- Au2BiLa4Th (I4/mcm, No. 140): r2SCAN+rVV10 total magnetic moment 2.75 μB per formula unit
- Ba2FeO6Pt (Fm-3m, No. 225): GGA-PBEsol magnetic moment 5.31 μB per formula unit
- Rh2Ti3V (P4/mmm, No. 123): r2SCAN meta-GGA total magnetic moment 0.00 μB/formula unit
- Co2Np (Fd-3m, No. 227): r2SCAN meta-GGA (remark: doubtful; another spin order may be lower) magnetic moment 1.97 μB/formula unit
- half-Heusler BiPdY (F-43m, No. 216): r2SCAN+rVV10 net moment 0.00 μB per formula unit
- CuLaSe2 (P21/c, No. 14): r2SCAN+rVV10 total magnetic moment 0.00 μB/formula unit
- Fe4SeTe3 (P4mm, No. 99): optB88-vdW (remark: another spin order may be lower) net moment per formula unit 7.98 μB
- NpOSe (P4/nmm): GGA-PBEsol net moment per formula unit 3.00 μB